First-principles data

## Zr6O11 (Pmm2)
r2SCAN results
isochoric heat capacity (50 K): 49 J/(mol K)
isochoric heat capacity (100 K): 134 J/(mol K)
isochoric heat capacity (200 K): 258 J/(mol K)
isochoric heat capacity (298 K): 325 J/(mol K)
isochoric heat capacity (600 K): 394 J/(mol K)
isochoric heat capacity (1000 K): 413 J/(mol K)

## LaMgPd (P-62m)
r2SCAN results
heat capacity at constant pressure at 300 K: 75.3 J/(mol K)
specific heat at 300 K: 0.279 J/(g K)
electrons part of heat capacity: 1.5 J/(mol K)

## TiMo (Cmmm)
PET-OMAD-S (machine-learned potential) results
lowest optical phonon at the zone centre (negative if imaginary): 175.2 cm⁻¹
mean linear thermal expansion coefficient at 300 K: 7.428 10⁻⁶/K
mean Grüneisen parameter at 300 K: 1.500
heat capacity at constant pressure at 300 K: 47.06 J/(mol K)
entropy at 298.15 K: 60.54 J/(mol K)

## Co₄Pt (Immm)
PBEsol+DMFT results
electronic heat capacity coefficient γ: 92.60 mJ/(mol K²)